DFT results

When CoPSe (P2_13, no. 198) is calculated with HSE06, the minimum optical phonon frequency ω_min at the Γ point (imaginary modes negative) is 167.6 cm^-1. We ran HSE06 on LiSeSbS (Pm, no. 6) and found that its minimum optical phonon frequency ω_min at the Γ point (imaginary modes negative) is 97.25 cm^-1. When MnP (Cmcm, no. 63) is calculated with r2SCAN, the minimum optical phonon frequency ω_min at the Γ point (imaginary modes negative) is -129.0 cm^-1. We ran PET-OMat-S (machine-learned potential) on Ta5Co (Cmmm, no. 65) and found that its minimum optical phonon frequency ω_min at the Γ point (imaginary modes negative) is 89.12 cm^-1. When In4AlAs3Sb2 (R3m, no. 160) ((0001) in-plane biaxial strain of +1.5%) is calculated with MACE-MPA-0 (machine-learned potential), the minimum optical phonon frequency ω_min at the Γ point (imaginary modes negative) is 27.03 cm^-1. We ran EAM (force field) on CoPt2Ni (P2/m, no. 10) ((001) in-plane biaxial strain of +1.2%) and found that its minimum optical phonon frequency ω_min at the Γ point (imaginary modes negative) is 74.66 cm^-1. We ran HSE06 on W2RuNi (Pmm2, no. 25) (-1% uniaxial deformation along [001]) and found that its minimum optical phonon frequency ω_min at the Γ point (imaginary modes negative) is 36.59 cm^-1. We ran HSE06 on CaRu2GeAs (I4mm) (+1% biaxial strain in the (100) plane, other dimensions held) and found that its minimum optical phonon frequency ω_min at the Γ point (imaginary modes negative) is 144.9 cm^-1. When Ga7As4Sb3 (R3m, no. 160) is calculated with MACE-MPA-0 (machine-learned potential), the minimum optical phonon frequency ω_min at the Γ point (imaginary modes negative) is 26.27 cm^-1. When SrCaI4 (P2/m, no. 10) ((100) in-plane biaxial strain of +2%) is calculated with HSE06+D3, the minimum optical phonon frequency ω_min at the Γ point (imaginary modes negative) is 34.47 cm^-1. When In2Te3 (I4_1md, no. 109) is calculated with PET-OMat-S (machine-learned potential), the minimum optical phonon frequency ω_min at the Γ point (imaginary modes negative) is 27.48 cm^-1. When Sb2S2Se (R-3m, no. 166) is calculated with vdW-DF-cx, the minimum optical phonon frequency ω_min at the Γ point (imaginary modes negative) is 60.98 cm^-1.